Calculated properties

compound & symmetry & functional & result \\
\hline
TlGeBr$_3$ & R-3 & r2SCAN meta-GGA & cell volume V (hexagonal axes) 1127 Å³; number of atoms in the cell 30 \\
TaZr$_2$Mg & Cmmm & BEEF-vdW & cell volume V (Z = 2) 173.5 Å³ \\
YPd3H & P63/mmc & DFT (PBEsol) & cell volume V (Z = 2) 141.4 Å³ \\
HfGeSi$_2$O$_8$ & P222$_1$ & MACE-MPA-0 (machine-learned potential) & cell volume V 255.1 Å³; number of formula units Z 2 \\
Si$_2$P$_2$S & Cmc2$_1$ & r2SCAN+rVV10 & cell volume V 399.4 Å³; number of atoms in the cell 20 \\
cubic cadmium sulfide & F-43m & PET-OMat-S (machine-learned potential) & cell volume V (Z = 4) 209.2 Å³ \\
Co$_2$Ti$_3$ & P4/mmm & DFT (PBEsol) & cell volume V 134.1 Å³; number of formula units Z 2 \\
NiHgF$_6$ & R-3 & r2SCAN+U & cell volume V (hexagonal axes, 24 atoms) 301.9 Å³ \\
BaMgCdAs2 & Cmme & HSE06+D3 & cell volume V (20 atoms) 490.0 Å³; volume per atom 24.50 Å³ \\
Tl2SnCl6 & Fm-3m & r2SCAN+rVV10 & cell volume V (Z = 4) 961.6 Å³ \\
Sn$_2$ZnBeAs$_4$ & I-42m & r2SCAN meta-GGA & cell volume V (Z = 2) 379.7 Å³ \\
Y$_4$GeSi$_3$ & Pmm2 & r2SCAN meta-GGA & cell volume V 175.8 Å³; number of formula units Z 1 \\